Formula & Symmetry & Functional & Remark & Result \\
\hline
Sc2HfZr5N8 & I4/mmm & PET-OMat-S (machine-learned potential) & - & unit cell volume (32 atoms) 381.0 Å³ \\
Cs$_{2}$IBr & P4/mmm & PET-OMAD-S (machine-learned potential) & - & unit-cell volume 168.5 Å³; number of formula units Z 1; volume per atom 42.11 Å³ \\
CaCu3Pt4O12 & Im-3 & r2SCAN meta-GGA & - & volume of the unit cell (Z = 2) 422.4 Å³; volume per atom 10.56 Å³ \\
TiVI$_{6}$ & P4$_{2}$/m & r2SCAN+U+rVV10 & - & conventional cell volume (16 atoms) 591.2 Å³ \\
PtNi$_{4}$ & Immm & EAM (force field) & - & conventional cell volume 113.8 Å³; number of atoms in the cell 10 \\
KRb3Li4Te4 & I4mm & DFT (PBEsol) & - & conventional cell volume 738.9 Å³; number of formula units Z 2 \\
Rb$_{2}$Pt$_{3}$S$_{4}$ & Fmmm & r2SCAN meta-GGA & - & cell volume (Z = 4) 913.8 Å³ \\
CsGdO$_{2}$ & P6$_{3}$/mmc & DFT (PBE) & - & volume of the conventional unit cell (Z = 2) 155.5 Å³; volume per atom 19.44 Å³ \\
Sc$_{2}$N & P6$_{3}$mc & BEEF-vdW & - & unit cell volume (6 atoms) 96.95 Å³ \\
Zr$_{5}$Ti$_{4}$Be$_{12}$Te$_{3}$ & P$\bar{6}$2m & r2SCAN meta-GGA & - & cell volume (Z = 1) 365.8 Å³; volume per atom 15.24 Å³ \\
ScIrBi & F$\bar{4}$3m & DFT (PBEsol) & - & volume of the unit cell (Z = 4) 263.0 Å³ \\
GaTaO$_{4}$ & Cmmm & DFT (PBEsol) & - & conventional cell volume (Z = 2) 131.3 Å³ \\
Nb$_{2}$AlC & Cm & DFT (PBEsol) & - & conventional cell volume 114.5 Å³; number of atoms in the cell 8; volume per atom 14.32 Å³ \\
Ruddlesden–Popper Sr$_{3}$V$_{2}$O$_{7}$ & - & DFT (PBEsol) & doubtful & conventional cell volume (24 atoms) 289.9 Å³; volume per atom 12.08 Å³ \\
cubic Sr2Si & Fm-3m & r2SCAN meta-GGA & - & cell volume 444.6 Å³; number of atoms in the cell 12 \\
LiBiCl$_{6}$ & P312 & HISS+SOC & - & unit cell volume (Z = 1) 204.0 Å³ \\